First-principles data

We ran r2SCAN on orthorhombic Ag$_2$PdCl$_6$ (Pnnm) and found that its E above hull is 0.0 meV/atom, its atomization energy per atom is 2.59 eV/atom and its density is 4.06 g/cm^3.